{"compound": "La2Pd3Ge4Si", "space_group": "P-4m2, no. 115", "method": "r2SCAN", "ρλ along the worst axis [×10⁻¹⁶ Ω m²]": 35.9}
{"compound": "Hf3Zr3GaBi2", "space_group": "P-62m, no. 189", "method": "r2SCAN", "CIE 1976 lightness": 76, "a* (CIELAB colour)": 4, "b*": 11, "CIELAB chroma C*": 12}
{"compound": "NaAgSnBr4", "space_group": "Imma", "method": "r2SCAN+rVV10 shifted to the HSE06 gap", "refractive index na at 589 nm": 2.17, "real part of the refractive index for E ∥ b at 589 nm": 2.19, "nc(589 nm)": 2.18}
{"compound": "Cs2YbFe(CN)6", "space_group": "Fm-3m, no. 225", "method": "r2SCAN", "EFG asymmetry parameter η at the N site": 0.00, "N quadrupolar coupling constant CQ (absolute value) [MHz]": 2.97, "position of the highest-frequency peak in the nitrogen NQR spectrum [MHz]": 2.23}